r2SCAN run on AlV2O4 (aluminum vanadium oxide) (No. 141), (001) surface, terminated by half a plane of Al over V2O4 finished: tensile surface stress averaged over directions = 1.2 N/m
PBEsol run on Sc6RuTe2 (scandium ruthenium telluride) (No. 189) finished: density of states within about 0.2 eV of the Fermi level = 1.010 states/eV per atom